{"formula": "LiBe2GaO4", "sg": "I-42m", "xc": "r2SCAN", "cell volume V [Å³]": 135.8, "number of atoms in the cell": 16}
{"formula": "ZrVSi", "sg": "P4/nmm", "xc": "PBEsol", "cell volume V (6 atoms) [Å³]": 95.58}
{"formula": "HgHfCl6", "sg": "R-3", "xc": "LDA", "cell volume V (hexagonal axes, 24 atoms) [Å³]": 551.8}
{"formula": "Fe3Co10Pt", "sg": "P3m1", "xc": "PET-OMat-S (machine-learned potential)", "cell volume V (Z = 1) [Å³]": 160.5}
{"formula": "Pb5Se5S", "sg": "C2/m", "xc": "r2SCAN", "cell volume V (Z = 2) [Å³]": 649.5, "volume per atom [Å³]": 29.52}
{"formula": "Al3BP4", "sg": "R3m", "xc": "LDA", "cell volume V (hexagonal axes) [Å³]": 431.2, "number of formula units Z": 3}
{"formula": "Ti3Mo2Si3C", "sg": "P63/mcm", "xc": "r2SCAN", "cell volume V [Å³]": 243.7, "number of formula units Z": 2, "volume per atom [Å³]": 13.54}
{"formula": "CuAu-type In0.5Ga0.5As", "xc": "r2SCANh", "cell volume V [Å³]": 101.2, "number of atoms in the cell": 4, "volume per atom [Å³]": 25.31}
{"formula": "L12 Pd3Sn", "sg": "Pm-3m", "xc": "LDA", "cell volume V [Å³]": 61.22, "number of formula units Z": 1, "volume per atom [Å³]": 15.31}
{"formula": "elpasolite CLYB", "xc": "SCAN+rVV10", "cell volume V [Å³]": 1314, "number of atoms in the cell": 40}
{"formula": "InGa2AlO6", "sg": "R3", "xc": "SevenNet-l3i5 (machine-learned potential)", "cell volume V (hexagonal axes) [Å³]": 312.1, "number of formula units Z": 3}
{"formula": "rock-salt SrO", "sg": "Fm-3m", "xc": "revPBE+D3(BJ)", "cell volume V (Z = 4) [Å³]": 139.7, "volume per atom [Å³]": 17.46}
{"formula": "LaAuO2", "sg": "R-3m", "xc": "HSE06", "cell volume V (hexagonal axes) [Å³]": 231.8, "number of formula units Z": 3, "volume per atom [Å³]": 19.31}
{"formula": "In2SSe2", "sg": "R-3m", "xc": "rVV10", "cell volume V (hexagonal axes, 15 atoms) [Å³]": 380.7}
{"formula": "1T-ZrTe2", "sg": "P-3m1", "xc": "r2SCAN+D3(BJ)", "cell volume V (3 atoms) [Å³]": 92.20, "volume per atom [Å³]": 30.73}
{"formula": "Bi3Zn2Ta3O14", "sg": "R-3m", "xc": "HSE06", "cell volume V (hexagonal axes) [Å³]": 846.1, "number of atoms in the cell": 66}
{"formula": "Sc3RuC4", "sg": "Immm", "xc": "PBEsol", "cell volume V (16 atoms) [Å³]": 179.8}
{"formula": "6R-calcium disilicide", "sg": "R-3m", "xc": "rVV10", "cell volume V (hexagonal axes) [Å³]": 399.1, "number of formula units Z": 6}
{"formula": "Cu3In2Sb", "sg": "P4/mmm", "xc": "PBEsol", "cell volume V (Z = 1) [Å³]": 103.8, "volume per atom [Å³]": 17.30}
{"formula": "BaFeTe3", "sg": "C2", "xc": "r2SCAN", "cell volume V [Å³]": 669.8, "number of formula units Z": 4}
{"formula": "Tm2V2O7", "sg": "P21", "xc": "r2SCAN+U", "cell volume V [Å³]": 486.2, "number of atoms in the cell": 44}
{"formula": "Sn4S5Se2Te", "sg": "Cm", "xc": "PBE", "cell volume V [Å³]": 653.2, "number of atoms in the cell": 24}
{"formula": "CoNi2Hg", "sg": "P4/mmm", "xc": "WC", "cell volume V [Å³]": 51.02, "number of atoms in the cell": 4, "volume per atom [Å³]": 12.76}
{"formula": "W3MoO12", "sg": "P4mm", "xc": "PBE", "cell volume V [Å³]": 228.1, "number of atoms in the cell": 16}
{"formula": "RbMg4As2P", "sg": "P4/mmm", "xc": "r2SCAN+rVV10", "cell volume V (8 atoms) [Å³]": 199.8}
{"formula": "Ta2TiCN2", "sg": "P-6m2", "xc": "r2SCAN", "cell volume V [Å³]": 64.05, "number of formula units Z": 1}
{"formula": "BaLaTe2", "sg": "P4/mmm", "xc": "LAK", "cell volume V [Å³]": 161.0, "number of atoms in the cell": 4, "volume per atom [Å³]": 40.25}
{"formula": "Ti2AgCu", "sg": "P4mm", "xc": "r2SCAN", "cell volume V (4 atoms) [Å³]": 61.88}
{"formula": "Pd4CuIn", "sg": "C2/m", "xc": "r2SCAN", "cell volume V [Å³]": 181.6, "number of formula units Z": 2, "volume per atom [Å³]": 15.14}
{"formula": "cadmium telluride (CdTe)", "sg": "P4/nmm", "xc": "r2SCAN+rVV10", "cell volume V [Å³]": 124.4, "number of formula units Z": 2, "volume per atom [Å³]": 31.10}
{"formula": "Fe3SO6", "sg": "R3", "xc": "PBEsol", "cell volume V (hexagonal axes) [Å³]": 350.5, "number of formula units Z": 3}
{"formula": "zircon-type TmAsO4", "xc": "r2SCAN", "cell volume V (Z = 4) [Å³]": 302.2, "volume per atom [Å³]": 12.59}